DFT results

* Ba2In2O5 (Ima2): r²SCAN a-axis thermal pressure coefficient at 300 K 3.5 MPa/K, ∂Pb/∂T at constant strain at 300 K 2.5 MPa/K, temperature derivative of thermal pressure in the c direction at 300 K 3.0 MPa/K